DFT results

crystal & space group & theory & result \\
\hline
KNaMoBr6 & P-31c & r²SCAN+U+rVV10 & mean Bader charge (K) 0.85 e; mean Bader charge (Na) 0.87 e; mean Bader charge (Mo) 1.76 e; mean Bader charge (Br) -0.58 e \\
Fe$_2$Ir & C2/m, no. 12 & r²SCAN & mean Bader charge (Fe) 0.43 e; mean Bader charge (Ir) -0.87 e \\